formula, functional, result
I4_1md NbAs(001) on top of P2_13 RuSi(100), r2SCAN+rVV10, minimum distance across the interface d_min 2.54 Å
Fm-3m Cu(111) on top of Pm-3m Ca3PN(110), r2SCAN+rVV10, minimum distance across the interface d_min 2.69 Å; interface dipole potential 2.65 eV
R-3m PtCoO2(0001) on top of Ama2 Sr2GeSe4(010), r2SCAN+rVV10, minimum distance across the interface d_min 2.34 Å; interface dipole potential 2.62 eV
P4/mmm MnPd(001) on top of Pnma Sb2Se3(100), r2SCAN+rVV10, minimum distance across the interface d_min 2.43 Å; interface dipole potential 0.328 eV
P-6m2 TaN(10-10) on top of P2_1/c As2Se3(010), r2SCAN+rVV10, minimum distance across the interface d_min 2.85 Å; interface dipole potential 0.43 eV
R32 Ni3S2(01-12) on Cm AlGa3N4(010) [wurtzite (11-20)], r2SCAN+rVV10, minimum distance across the interface d_min 1.91 Å; interface dipole potential -0.02 eV
"Fd-3m C(100) on top of I-42d AgGaS2(101), coincidence cell 2", r2SCAN+rVV10, minimum distance across the interface d_min 1.82 Å
P6_3/mcm Ti5Si3(10-10) on top of P-4m2 InGaAs2(100) [zincblende (110)], r2SCAN+rVV10, minimum distance across the interface d_min 2.52 Å; interface dipole potential -0.51 eV
P6_3/mmc Mg(0001) on top of P6_3mc AlN(0001)A, r2SCAN+rVV10, minimum distance across the interface d_min 1.97 Å; interface dipole potential -1.02 eV
Pmmn Cu3Al(100) on top of R-3m CsICl2(11-20), r2SCAN+rVV10, minimum distance across the interface d_min 2.23 Å; interface dipole potential 0.08 eV
Cmcm CrB(010) on top of P2_1/c Pb2O3(10-1), r2SCAN+rVV10, minimum distance across the interface d_min 1.65 Å; interface dipole potential -0.382 eV
Pm-3m NdCd(110) on top of P6_3/mmc BN(0001), r2SCAN+rVV10, minimum distance across the interface d_min 2.91 Å; interface dipole potential 1.52 eV
I-42d MgGeAs2(001) on top of P-4m2 AlInAs2(001) [zincblende (100)], r2SCAN+rVV10, closest atomic contact across the interface 2.45 Å
P4/nmm HfSiS(001) on top of Fm-3m LiCl(100), r2SCAN+rVV10, minimum distance across the interface d_min 2.49 Å; interface dipole potential 0.679 eV
P-42_1c Pd4Se(100) on top of R-3 CaSnO3(10-14), r2SCAN+rVV10, minimum distance across the interface d_min 2.09 Å; interface dipole potential 0.189 eV
"Fd-3m TiW(100) [bcc (100)] on top of F-43m BP(100), coincidence cell 2", r2SCAN+rVV10, minimum distance across the interface d_min 2.37 Å
Pm-3m ThTe(100) on P21/c TaON(111), r2SCAN+rVV10, minimum distance across the interface d_min 2.20 Å; interface dipole potential -0.45 eV
Fm-3m Cu(110) on top of R-3m B6O(01-12), r2SCAN+rVV10, minimum distance across the interface d_min 1.93 Å; interface dipole potential -0.288 eV
P6/mmm NbB2(11-20) on top of P2_1/c HfO2(10-1), r2SCAN+rVV10, minimum distance across the interface d_min 1.93 Å; interface dipole potential 0.60 eV
P6_3/mmc Hf3Al3C5(0001) on top of I4_1md NbAs(001), r2SCAN+rVV10, minimum distance across the interface d_min 2.60 Å
Im-3m Cs(110) on R-3m B6P(10-11), r2SCAN+rVV10, minimum distance across the interface d_min 3.36 Å; interface dipole potential -3.70 eV
P4/mmm TiAlN2(001) [rock salt (100)] on top of R-3m Sr2NI(0001), r2SCAN+rVV10, minimum distance across the interface d_min 3.02 Å; interface dipole potential -2.05 eV
P63/mmc Ru2B3(10-10) on P42/mnm MgF2(110), r2SCAN+rVV10, minimum distance across the interface d_min 1.58 Å; interface dipole potential 0.79 eV
Fm-3m Pt(111) on top of I-42d CdSnP2(110), r2SCAN+rVV10, minimum distance across the interface d_min 2.21 Å; interface dipole potential 1.24 eV
P3221 SiO2(01-11) on P42/mnm TiO2(100), r2SCAN+rVV10, minimum distance across the interface d_min 1.65 Å
I4/mmm In(101) on top of P-3c1 Mg4Nb2O9(0001), r2SCAN+rVV10, minimum distance across the interface d_min 2.38 Å; interface dipole potential 0.89 eV
P-3m1 Sb2Te(0001) on top of P4_32_12 ZnP2(001), r2SCAN+rVV10, minimum distance across the interface d_min 2.71 Å; interface dipole potential -0.27 eV
"I4mm Pb2ZrTiO6(100) [perovskite (110)] on Pm-3m BaSnO3(110), fit 2", r2SCAN+rVV10, minimum distance across the interface d_min 2.04 Å
Fm-3m AcH2(110) on top of Fd-3m MgAl2O4(110), r2SCAN+rVV10, minimum distance across the interface d_min 1.72 Å; interface dipole potential -0.79 eV
C2/m TaTe2(20-1) on top of Pmn2_1 Cu2MgSiS4(010), r2SCAN+rVV10, minimum distance across the interface d_min 2.68 Å; interface dipole potential -0.27 eV
Pm-3m CoAl(100) on R-3 La4Ti3O12(0001), r2SCAN+rVV10, minimum distance across the interface d_min 1.93 Å; interface dipole potential 1.98 eV
"Im-3m W(110) on top of I-42d CuAlTe2(001), coincidence cell 2", r2SCAN+rVV10, minimum distance across the interface d_min 2.61 Å; interface dipole potential -0.659 eV